Calculated properties

We ran HSE on HgFe₂Br₈ (C2/m, monoclinic) and found that its theoretical Eg^dir is 2.50 eV and its theoretical Eg (with SOC) is 2.32 eV.
We ran HSE06, corrected for spin-orbit coupling on RbAuI₃ (C2/m, monoclinic) and found that its theoretical Eg^dir is 1.57 eV.